DFT results

- Pt8In (001) surface (space group I4/mmm), film thickness 7.9 Å: DFT-HSE06 density of states within about 0.2 eV of the Fermi level 0.512 states/eV per atom